## BaPr2NiO5 (Immm, orthorhombic), element: Ba
harmonic phonons (r2SCAN+U, with PBEsol+U's Born charges) results
lowest q = 0 optical phonon wavenumber at the r2SCAN+U level (negative for an unstable mode): 16 cm⁻¹
ω_max(Γ) (r2SCAN+U, no LO-TO splitting): 678 cm⁻¹
min ωph(q) over cell-doubling q (r2SCAN+U, < 0 if imaginary): 8 cm⁻¹
frequency of the most unstable phonon mode from r²SCAN+U (negative, or 0 if all modes are stable): 0 cm⁻¹
highest lattice vibrational frequency from r2SCAN with a Hubbard U correction: 706 cm⁻¹
r²SCAN+U mean phonon frequency ⟨ω⟩: 262 cm⁻¹